Calculated properties

crystal, symmetry, case, method, result
Au2Al3, "P-3m1, No. 164", -, GGA-PBEsol, electronic DOS in a window of about ±0.2 eV centered on the Fermi energy 0.285 states/eV per atom
ZnO, -, sulfur dopant on an oxygen site complexed with an oxygen monovacancy (S_{O}–V_{O}), HSE, "association energy (Fermi level in the middle of the gap, isolated defects minus complex) 0.13 eV; association energy (Fermi level at the conduction band minimum, isolated defects minus complex) 0.10 eV; association energy (neutral defects, isolated defects minus complex) 0.10 eV"
Sr3PbNiO6, "R-3c, No. 167", -, r²SCAN, density 6.42 g cm⁻³; signed distance to the hull of all other phases (positive above) 115 meV per atom; cohesion energy 4.81 eV atom⁻¹
rock salt CaSe (210), -, "outermost layer half a layer of CaSe, subsurface CaSe, from the bulk band edges", HSE, surface ionization potential (IP) 5.28 eV
MgZn2Se3, "Cc, No. 9", iron dopant on a magnesium site (Fe_{Mg}), r2SCAN with HSE06 band edges, zero-phonon line (ZPL) for electron capture at q = +1 1.83 eV; relaxation energy for electron capture in charge state +1 0.26 eV; mean energy of the phonons coupled to electron capture by a center of charge +1 24 meV; lower bound on the Huang–Rhys factor S for electron capture in charge state +1 10.6; classical electron capture barrier ΔE_b (initial charge +1) 2.41 eV; photoluminescence peak energy for radiative recombination of a conduction-band electron with the defect in charge state +1 1.57 eV
Ag2CdGeS4, "Pna2_1, No. 33", -, r²SCAN, c-axis electron effective mass 0.18 m0; electron effective mass m_e* along the b direction 0.19 m0; conduction-band effective mass along a 0.19 m0
La2PtSi, "Amm2, No. 38", -, r²SCAN, density 8.02 g cm⁻³; signed distance to the hull of all other phases (positive above) 25 meV per atom; cohesion energy 5.57 eV atom⁻¹; total DOS at the Fermi energy 0.45 per eV per atom
K3Na2SnP3, "Cmce, No. 64", "carbon dopant on a phosphorus site (C_{P}), site 8f at 0 0.2 0.41", DD-RSH-CAM, charge-state transition level (-/0) referenced to the VBM 1.65 eV; charge-state transition level (-/0) under the CBM 0.61 eV